Computed values

cubic perovskite RbCoF₃ by BLYP → cell volume 75.15 Å³, number of atoms in the cell 5
CsAuO₂ (C2/m) by SevenNet-0+D3(BJ) (machine-learned potential) → unit cell volume (8 atoms) 169.2 Å³
CsKPdSi₂ (P-6m2) by SevenNet-0 (machine-learned potential) → unit cell volume 204.7 Å³, number of formula units Z 1, volume per atom 40.93 Å³
SiC (P4₂/mnm) by HSE06 hybrid DFT → volume of the unit cell 85.76 Å³, number of formula units Z 4